Computed values

## Zr2Zn3Al (space group R-3m), (0001) surface
DFT-r2SCAN results
r2SCAN molecular adsorption energy of NH3: -1.09 eV